crystal	space group	method	result
UPS	P4/nmm	DFT (PBE)	unit cell volume (6 atoms) 112.9 Å³
Ga$_{2}$NSb	P-4m2	r2SCAN+D4	unit cell volume 74.67 Å³; number of atoms in the cell 4